Simulation summary

When the orthorhombic Cu3Ba2O5(001) surface in Immm, #71 (terminated by Cu over O and, on the other side, terminated by Ba over O) is calculated with DFT (r2SCAN), the surface energy γ̄ (mean of top and bottom surfaces) is 0.49 J/m² and the directionally averaged mean tensile surface stress f is 1.2 N/m.

When the orthorhombic ZnPd2CaSr(011) surface in Imm2, #44 (terminated by Ca over Pd and, on the other side, terminated by Sr over Pd) is calculated with DFT (r2SCAN), the surface energy γ̄ (mean of top and bottom surfaces) is 0.80 J/m² and the directionally averaged mean tensile surface stress f is 1.2 N/m.